First-principles data

At the PBEsol level, ZrAuAg in I4mm shows a cell volume of 109.5 Å³ and a number of formula units Z of 2.

At the PBE level, Ca2(BH4)3H in Pm shows a cell volume (18 atoms) of 174.4 Å³.

At the r²SCAN+rVV10 level, TiRuS3 in P6322 shows a cell volume of 167.4 Å³ and a number of atoms in the cell of 10.

At the SevenNet-l3i5+D3(BJ) (machine-learned potential) level, Cs2NaLaBr4Cl2 in I4/mmm shows a cell volume of 731.3 Å³, a number of atoms in the cell of 20 and a volume per atom of 36.56 Å³.